| Crystal | Symmetry | Method | Root-mean-square displacement of Ca along one axis at 0 K [Å] | Root-mean-square displacement of La along one axis at 0 K [Å] | Root-mean-square displacement of P along one axis at 0 K [Å] | Root-mean-square displacement of S along one axis at 0 K [Å] |
|---|---|---|---|---|---|---|
| CaLaPS | R3m | r2SCAN+rVV10 | 0.051 | 0.035 | 0.050 | 0.054 |